| Formula | Space group | System | Functional | Remark | Result |
|---|---|---|---|---|---|
| V2TiC2 | Immm | - | r²SCAN | - | ε2 at 3 eV excluding the intraband (Drude) term 11; ε2 at 5 eV excluding the intraband (Drude) term 11 |
| NbSbO4 | Pna21 | Nb on Sb's site | r²SCAN with HSE06 band edges | further charges may be stable | unpaired-spin count for q = +2 0.00; unpaired-spin count for q = +1 1; unpaired-spin count for q = 0 2 |
| Al2Ir2Fe2MnTi | C2 | - | r²SCAN | - | logarithmic volume derivative of the magnetic moment 1.72; bulk modulus (K) 163 GPa |
| Ca7YPd8 | Pmm2 | (001) surface | r²SCAN | - | surface energy σ 0.6 J/m² |
| MnSrO2I | Cmcm | - | r²SCAN+U | - | formation energy -2.3 eV atom⁻¹ |
| Tl3Sr2NpS6 | C2/m | - | r²SCAN+rVV10 | - | V/N 28 A^3/atom |
| scheelite-type hafnium germanate | - | - | HSEsol | - | calculated lowest direct bandgap 6.43 eV |
| Ag2MnCl4 | I-42m | - | HSE | - | calculated energy gap 3.7 eV |
| C26H24Cl2FeN8O10S2 | P-1 | - | r²SCAN+rVV10 | - | nitrogen 2p occupation number per atom 3.3; barycentre of the filled part of the N 2p band referenced to the valence band edge Ev -5.27 eV; hydrogen 1s occupation number per atom 0.6; barycentre of the filled part of the H 1s band referenced to the valence band edge Ev -6.44 eV; sulfur 3p occupation number per atom 3.7; barycentre of the filled part of the S 3p band referenced to the valence band edge Ev -5.00 eV |
| HgMnCl6 | R-3m | - | HSE | - | calculated lowest direct bandgap 1.90 eV; bandgap calculated with spin–orbit coupling (SOC) 1.83 eV |
| CuPN2 | I-42d | self-trapped electron | r²SCAN | no self-trapped carrier was found | trapping energy 0.00 eV |
| Y3Os4Ga8 | Pm-3m | - | r²SCAN | - | ρ 9.71 g cm⁻³; decomposition energy (negative if stable) 236 meV per atom; cohesive energy (E_coh) 4.76 eV atom⁻¹; DOS at EF 0.51 per eV per atom |